Within r2SCAN+rVV10, against HSE06's band edges, P on S's site in C5H7ON3S·3H2O [P-1] is found to have a depth of the deepest CTL from the closest band edge of 1.72 eV, an EC − ED of 2.87 eV, an EA − EV of 2.48 eV, a classical capture barrier of 2.36 eV and an acceptor-related emission peak energy of 2.04 eV.